DFT results

Calculations on Pb4SnSe4Te [R3m] with rev-vdW-DF2 yield a unit cell volume (hexagonal axes) of 897.6 Å³, a number of formula units Z of 3 and a volume per atom of 29.92 Å³.
With DFT-PBEsol, we obtain for MoCr<sub>4</sub>Al intermetallic [#216] a volume of the unit cell of 299.5 Å³ and a number of formula units Z of 4.